DFT results

Calculations on tetragonal ScHfN₂ in P4/mmm, tetragonal with PBEsol+SOC yield a plasma frequency along the a axis of 6.9 eV and a ħω_p,c of 6.8 eV.
Calculations on monoclinic RbAsS₂ in Cc, monoclinic (+1% biaxial strain in the (010) plane) with SCAN+rVV10 yield an atomic volume of 31.2 A^3/atom.
Calculations on interstitial Ta in monoclinic HfO2 in P21/c with r²SCAN with HSE06 band edges yield a number of unpaired spins in charge state +5 of 0.00, a number of unpaired spins in charge state +4 of 1, a number of unpaired spins in charge state +2 of 1, a number of unpaired spins in charge state +1 of 0.00, a number of unpaired spins in charge state 0 of 1 and a number of unpaired spins in charge state -1 of 0.00.
Calculations on the SiGe(110)–TiAl interface with r²SCAN yield an interfacial energy of 0.25 J/m².
Calculations on monoclinic In₂V₂O₇ in Cm, monoclinic with r²SCAN+U (remark: without LO-TO splitting) yield a top zone-centre optical mode of 791 cm⁻¹.
Calculations on tetragonal Ag₂CdGeS₄ in I4̄2m, tetragonal with HSE06+SOC yield a 900 K conductivity-to-relaxation-time ratio (undoped) of 0.00029 ×10¹⁸ per Ω m s.
With HSE06, we obtain for orthorhombic Cs₂Pd₂RhSe₄ in Fmmm, orthorhombic a calculated Eg^dir of 1.57 eV, a crystal density of 5.50 g/cm3 and a signed distance to the hull of all other phases (positive above) of 23 meV per atom.
Calculations on W3NiIr4 in I4/mmm with r²SCAN yield a density of states at the Fermi level of 0.52 per eV per atom.
With HSE06, we obtain for Hf4TeSe7 in P3m1 a calculated Eg of 0.83 eV.
With r²SCAN, we obtain for the (110) facet of cubic BeTe in F4̄3m, cubic a γ_surf of 0.45 J/m².
With r²SCAN, we obtain for monoclinic BaCrTeO₆ in C2, monoclinic (at 300 K) a frequency below which phonons contribute 50% of κL of 56 cm⁻¹ and a frequency below which phonons contribute 90% of κL of 181 cm⁻¹.
Calculations on monoclinic Ca₄Mg₄O(PO₄)₄F₃ in C2, monoclinic with r²SCAN shifted to the HSE06 gap yield a refractive index at 589 nm in a direction 9° from the a axis of 1.61, a refractive index along the b axis at 589 nm of 1.63 and a refractive index at 589 nm approximately along c* of 1.64.